Q: What does r2SCAN+rVV10 give for Ba2Sr6Ag [Fm-3m]?
A: The B0 is 13 GPa.

Task: estimate the PBEsol result for CsBaP [P4/nmm].
Answer: B0 16 GPa

Task: estimate the r2SCAN result for VWCrMn [F-43m].
Answer: B0 195 GPa

Task: estimate the r2SCAN+rVV10 result for CsGeTaS5 [P-1].
Answer: B0 23 GPa

Q: What does r2SCAN give for Ta5VMn4 [P4/mmm]?
A: The B0 is 230 GPa.

Q: What does PBEsol give for YIn2Sn [P4/mmm]?
A: The B0 is 64 GPa.

Q: What does PBEsol give for ZrTi2Ge [Cmcm]?
A: The B0 is 130 GPa.

Q: What does r2SCAN+rVV10 give for C22H18CdN8O8 [P-1]?
A: The B0 is 20 GPa.

Task: estimate the r2SCAN result for RhPd2Cu9 [P4/mmm].
Answer: B0 175 GPa

Q: What does r2SCAN give for CoIrSi2 [P21/m]?
A: The B0 is 224 GPa.

Task: estimate the r2SCAN result for Sc3Pt2Ga [P4/mmm].
Answer: B0 121 GPa

Q: What does r2SCAN+rVV10 give for Ta2Fe2SnTe [P-4m2]?
A: The B0 is 189 GPa.

Q: What does r2SCAN give for V12Pt3Al [Pmmm]?
A: The B0 is 199 GPa.

Q: What does r2SCAN give for La3RhC4 [C2/m]?
A: The B0 is 98 GPa.

Task: estimate the r2SCAN result for LaMg3Co [P21/m].
Answer: B0 41 GPa

Task: estimate the r2SCAN result for Pt2CuZn [P4/mmm].
Answer: B0 205 GPa

Task: estimate the r2SCAN result for BaThO3 [Pnma].
Answer: B0 117 GPa

Q: What does r2SCAN give for La2RhIrIn4 [Amm2]?
A: The B0 is 86 GPa.

Task: estimate the SevenNet-l3i5 (machine-learned potential) result for Ag3Sn4 [C2/m].
Answer: B0 55 GPa

Q: What does r2SCAN+rVV10 give for AuSb2Xe2F12 [P-1]?
A: The B0 is 17 GPa.

Q: What does r2SCAN+rVV10 give for NaSb [P21/c]?
A: The B0 is 24 GPa.

Q: What does r2SCAN+rVV10 give for C12H8Cl2N2Pb [C2/c]?
A: The B0 is 13 GPa.

Task: estimate the r2SCAN result for Sc3AsTe2 [C2/c].
Answer: B0 72 GPa

Q: What does PBEsol give for Hf3RhCu2 [P4/mmm]?
A: The B0 is 156 GPa.

Q: What does r2SCAN give for Sc4Cu2ZnGa [R-3m]?
A: The B0 is 90 GPa.

Task: estimate the PET-MAD-S 1.6 (machine-learned potential) result for LaAlCl6 [Fm-3m].
Answer: B0 43 GPa

Q: What does r2SCAN give for La2Zn3InAl4 [P-4m2]?
A: The B0 is 75 GPa.

Task: estimate the r2SCAN result for VCoIr [P21/m].
Answer: B0 234 GPa

Q: What does r2SCAN give for Sr3P6O6N8 [P-3]?
A: The B0 is 96 GPa.

Task: estimate the r2SCAN result for Ti3B4 [Immm].
Answer: B0 233 GPa

Q: What does r2SCAN give for Sr2Ag5Zn4 [Fmmm]?
A: The B0 is 61 GPa.

Q: What does HSE06 give for Zr4SnPN2 [P-6m2]?
A: The B0 is 168 GPa.